DFT results

## MgPd8 (I4/mmm)
DFT-r2SCAN results
interband ε2 (3 eV): 9.4
interband ε2 (5 eV): 5.3

## amorphous Sb30Se41S29
r2SCAN+rVV10 results
remark: a learned potential made the glass; this method failed its lab check; its conductivities tend to be low
Allen-Feldman thermal conductivity at 300 K: 0.157 W/(m K)
thermal diffusivity at 300 K: 0.115 mm²/s

## monoclinic TiSnO₃ (P2₁/m), F at the O position, on the 2e position, fractional coordinates 0.81, 0.25, 0.33
r2SCAN+rVV10 with HSE06 band edges results
transition level above valence band (+1/0): 2.18 eV
transition level below conduction band (+1/0): 0.91 eV
transition level above valence band (0/-1): 2.66 eV
transition level below conduction band (0/-1): 0.42 eV

## triclinic C₁₆H₃₆N₄NiO₄P₂S₄ (P1̄)
r2SCAN+rVV10 results
mean Bader charge (N): -1.52 e
mean Bader charge (H): 0.05 e
mean Bader charge (Ni): 0.59 e
mean Bader charge (C): 0.28 e
mean Bader charge (P): 3.32 e
mean Bader charge (O): -1.37 e

## tetragonal La₄PSe₃ (I4/mmm)
r2SCAN+rVV10 results
reflectance (450 nm): 19 %
reflectance (550 nm): 16 %
reflectance (633 nm): 9 %
reflectance (650 nm): 10 %

## triclinic LiCoF₆ (P1̄)
r2SCAN+U shifted to the HSE06 gap results
refractive index at 589 nm (at 14° from b): 2.10
refractive index at 589 nm (at 14° from c): 2.13
refractive index at 589 nm (at 47° from a): 2.16

## tetragonal Cu₄Au₃ (I4/mmm)
DFT-r2SCAN results
mean Bader charge (Cu): 0.23 e
mean Bader charge (Au): -0.31 e

## rhombohedral HgCd₃Cl₈ (R3̄m), Cl-site vacancy, Wyck. 18h, x/a = 0.16, y/b = 0.84, z/c = 0.58
DFT-HSE06 results
transition level above valence band (+1/-1): 2.46 eV
transition level below conduction band (+1/-1): 1.32 eV

## Ca3Ru2O7 (Cmc21)
PBEsol+U results
remark: without LO-TO splitting
highest zone-center phonon frequency: 693 cm⁻¹

## BiI3 (P-31m)
r2SCAN + spin-orbit coupling results
remark: The undoped crystal's own electrons and holes change the coefficient by 10 μV/K or more up to 10¹⁸ per cm³ at 900 K, and the second set's often at heavier doping and lower temperature too. Those values hang on the gap, and on giving electrons and holes the same relaxation time. r2SCAN usually makes a gap too narrow. HSE06 gives these bands a gap of 1.53 eV
undoped conductivity over relaxation time (a, 900 K): 0.0034 ×10¹⁸ per Ω m s
undoped conductivity over relaxation time (c, 900 K): 0.0019 ×10¹⁸ per Ω m s

## tetragonal La₂Ni (I4/mcm)
r2SCAN+rVV10 results
volume: 26.4 Å³ per atom

## Rb2Li2HfSe4 (C2/m)
r2SCAN+rVV10 results
hole mass (along b): 0.30 m_e
hole mass (at 2° from a): 1.3 m_e
hole mass (at 2° from the normal to the ab plane): 40 m_e

## Ta7Cu6 (R-3m)
rSCAN results
calculated band gap: 0.00 eV

## hexagonal CaAg₃Ga₂ (P6/mmm)
DFT-r2SCAN results
remark: metallic, and in good metals electrons carry most of the heat
bulk over shear modulus: 2.28
longitudinal sound speed: 4.08 km/s
transverse sound speed: 2.15 km/s
mean sound speed: 2.40 km/s
Debye temperature: 264 K
minimum lattice thermal conductivity: 0.64 W/(m K)

## MgNi5Zn4 (P4/mmm)
DFT-r2SCAN results
unscreened plasma energy of free electrons: 5.63 eV
least unscreened plasma energy over polarisations: 5.46 eV
lowest plasmon: 14.23 eV
plasmonic quality −ε1/ε2 at 633 nm: 0.59
sunlight absorbed by an opaque piece: 37 %
daylight through a 10 nm film: 36 %

## hexagonal TaCuAl (P6̄2m), with the lattice vectors of TaIrAl
DFT-r2SCAN results
density of states within about 0.2 eV of the Fermi level: 0.697 states/eV per atom